First-principles data

Calculations on orthorhombic Ba2CuTaS5 (barium copper tantalum sulfide) [Cmc2_1] with r2SCAN meta-GGA yield a Ba 5d partial density of states at the Fermi level per eV per Ba atom of 0.017, a Cu 3d partial density of states at the Fermi level per eV per Cu atom of 0.18, a Ta 5d partial density of states at the Fermi level per eV per Ta atom of 0.24 and a S 3p partial density of states at the Fermi level per eV per S atom of 0.083. Calculations on orthorhombic Ga-Al compound GaAl5 [Cmmm] with r2SCAN meta-GGA yield a Ga 4s partial density of states at the Fermi level per eV per Ga atom of 0.12, a Ga 4p partial density of states at the Fermi level per eV per Ga atom of 0.22 and an Al 3p partial density of states at the Fermi level per eV per Al atom of 0.23.